Na4LiCl5 (C2/m) was studied in r²SCAN, where its mean Bader basin volume V_Bader of Na equals 9.0 Å^3, its mean Bader basin volume V_Bader of Li equals 4.0 Å^3 and its mean Bader basin volume V_Bader of Cl equals 34.0 Å^3.

LaPt2In2 (I4/mmm) was studied in r²SCAN, where its mean Bader basin volume V_Bader of La equals 22.4 Å^3, its mean Bader basin volume V_Bader of Pt equals 26.2 Å^3 and its mean Bader basin volume V_Bader of In equals 19.2 Å^3.